formula, space group, case, method, remark, result
CuAl, I41/amd, -, r²SCAN, -, bandwidth of hyperbolic dispersion 0.00 eV; mean imaginary part of the interband dielectric function from 800 to 2500 nm 42
Cr1 Ho1 O3, Pnma, for T = 600 K, r2SCAN+U, -, grain-interior phonon thermal conductivity parallel to a at 100 nm grain size 3.3 W/mK; b-axis κ_ph within one 100 nm crystallite 3.1 W/mK; lattice thermal conductivity κ_L of an individual 100 nm crystallite along the c axis 3.0 W/mK
Ca1 Cs1 P1 Se4, P21/m, -, r2SCAN+rVV10, -, energy above hull (E_hull) 2 meV per atom; crystal binding energy relative to isolated atoms 3.65 eV/atom; ρ 4.07 g/cm³
ordered Ga0.25Al0.75P0.5As0.5, R3m, "neutral Ga vacancy defect, cell size N_atoms = 32", PBEsol+SOC, "doubtful: the moment doesn't fit the electron count, so bands are partly filled on this k-mesh", total spin moment m_s of the cell 0.636 μB; largest atomic spin magnetic moment 0.168 μB; magnitude of the largest atomic orbital magnetic moment 0.001 μB
ordered Mn3Ge0.5Si0.5, P4/mmm, -, r²SCAN, -, ρ × λ (worst axis) 19.5 ×10⁻¹⁶ Ω m²; transport spin polarisation -50 %
C12H14O6, C2221, -, r2SCAN+rVV10, -, m_e*[001] 7.9 m_0; electron effective mass m_e* along the a direction 10 m_0; effective mass of electrons along the crystallographic b axis 40 m_0
B1 N1, F-43m, Mg substitutional on B neighboring a Mg substitutional on B, HSE06, -, E_bind for Fermi level at the valence band maximum (isolated defects minus complex) 0.27 eV; E_bind for Fermi level in the middle of the gap (isolated defects minus complex) -0.82 eV; E_bind for Fermi level at the conduction band minimum (isolated defects minus complex) -0.82 eV; E_bind for neutral pair from neutral constituents (isolated defects minus complex) 0.42 eV
CaSc3Ag4, P4/mmm, -, r²SCAN, -, Ca 3d contribution to N(E_F) in states per eV per Ca atom 0.43; Sc 3d contribution to N(E_F) in states per eV per Sc atom 1.12; Ag 4d contribution to N(E_F) in states per eV per Ag atom 0.061